The (120) surface of ZnAlON [Pca21] (ending in Zn0.5O0.5 (out of ZnAlON) over Zn0.5AlO0.5N (out of ZnAlON) and ZnAlON, from the bulk band edges) was studied in HSE06, where its VBM depth below vacuum equals 6.78 eV.
Within r²SCAN+rVV10, rhombohedral CsGeCl3 (10-10) [R3m] (top layer 2 Cl, then CsGe, from the bulk band edges) is found to have a VBM depth below vacuum of 4.99 eV.
Within r2SCAN, Ca2RhNbO6 (10-1) [P21/c] (top layer 2 O, then O, from the bulk band edges) is found to have a VBM depth below vacuum of 4.97 eV.
Within HSE06, K6Na3AlSb4 (10-10) [P63/mmc] (top layer Na, then Al, from the bulk band edges) is found to have a VBM depth below vacuum of 3.03 eV.
Within HSE06, CuC5N2H5I (121) [P-1] (top layer H, then I, from the bulk band edges) is found to have a VBM depth below vacuum of 5.74 eV.
Within r²SCAN+rVV10, Cs2TlAs7 (110) [P212121] is found to have a VBM depth below vacuum of 3.20 eV.
Within HSEsol, AgSbS2 (001) [P2/c] (5.4 Å slab) is found to have a VBM depth below vacuum of 5.78 eV.
Within HSE06, ScNbCo2Bi2 (010) [Pmn21] (top layer ScBi, then Co, from the bulk band edges) is found to have a VBM depth below vacuum of 4.02 eV.
Pb2(SO4)F2 (001) [C2/c] (top layer Pb, then O, from the bulk band edges) was studied in r2SCAN, where its VBM depth below vacuum equals 5.85 eV.
Hg substituting for In (site 3 of 6) in a sheet of In6Ga2TeSe7 (1 in 12) was studied in HSE06 (remark: doubtful), where its VBM depth below vacuum equals 6.16 eV.
The (110) surface of SrAlO(BO3) [Pccn] (ending in O over O, from the bulk band edges) was studied in HSE06, where its VBM depth below vacuum equals 8.25 eV.
Within r2SCAN, the (201) surface of Cs2Te2S [Pnma] is found to have a VBM depth below vacuum of 3.98 eV.
The (100) surface of RbBaPS4 [Pnma] (ending in RbS2 over Ba, from the bulk band edges) was studied in r²SCAN+rVV10, where its VBM depth below vacuum equals 4.86 eV.
Cu2InGaTe2Se2 (20-1) [C2] (top layer CuInSe2, then Te, from the bulk band edges) was studied in HSE06, where its VBM depth below vacuum equals 5.27 eV.
The (001) surface of YAgHfS4 [Imma] (ending in Hf2S4 over Ag, from the bulk band edges) was studied in HSE06, where its VBM depth below vacuum equals 6.26 eV.
The (11-20) surface of CdZnTe2 [R3m] (ending in CdZnTe2 over CdZnTe2, from the bulk band edges) was studied in HSE06, where its VBM depth below vacuum equals 5.57 eV.
The (101) surface of Bi2Se3 [P21/m] (ending in Bi2Se3 over Bi2Se3, from the bulk band edges) was studied in r²SCAN+rVV10, where its VBM depth below vacuum equals 5.30 eV.
alpha-Ge3N4 (0001) (top layer 3 N, then 3 Ge, from the bulk band edges) was studied in HSE06, where its VBM depth below vacuum equals 7.36 eV.
ordered CdTe0.875Se0.125 (100) [F-43m] (top layer a half layer of Cd, then 4 Te, from the bulk band edges) was studied in HSE06, where its VBM depth below vacuum equals 5.53 eV.
Within HSE06, CsAgBr2 (010) [Cmcm] (top layer Br, then Cs, from the bulk band edges) is found to have a VBM depth below vacuum of 5.47 eV.
Within HSE06, Sr2MnZrS5 (130) [Cmc21] (top layer 2 S, then S, from the bulk band edges) is found to have a VBM depth below vacuum of 6.06 eV.
Within PBEsol, the (010) surface of MgBe2Te3 [Cc] (6.3 Å film) is found to have a VBM depth below vacuum of 5.31 eV.
Ag2HgGeS4 (101) [I-42m] (top layer a half layer of Hg, then S, from the bulk band edges) was studied in r2SCAN, where its VBM depth below vacuum equals 5.56 eV.
LiBO2 (110) [I-42d] was studied in r2SCAN, where its VBM depth below vacuum equals 6.80 eV.
Ba4Cr2US9 (10-11) [P321] (top layer BaS, then Cr, from the bulk band edges) was studied in r²SCAN+rVV10, where its VBM depth below vacuum equals 4.47 eV.
The (20-1) surface of La4CuO7 [C2/m] (ending in O over La, from the bulk band edges) was studied in r2SCAN, where its VBM depth below vacuum equals 4.08 eV.
KSi3As3 (010) [Pbam] was studied in r2SCAN, where its VBM depth below vacuum equals 4.11 eV.
K3Nb(O2)4 (101) [I-42m] was studied in r2SCAN, where its VBM depth below vacuum equals 4.09 eV.
Within r²SCAN+rVV10, β-BaZn2As2 (103) [I4/mmm] is found to have a VBM depth below vacuum of 3.87 eV.
A 2D sheet of Li2UBr6 [P-31c] (2L) was studied in rVV10+SOC (remark: not the ground state), where its VBM depth below vacuum equals 5.52 eV.
The (101) surface of tetragonal TlS [I4/mcm] (5.1 Å film) was studied in LDA, where its VBM depth below vacuum equals 5.16 eV.
Within r²SCAN+rVV10, the (010) surface of orthorhombic SiS2 [Ibam] (ending in S over Si, from the bulk band edges) is found to have a VBM depth below vacuum of 6.42 eV.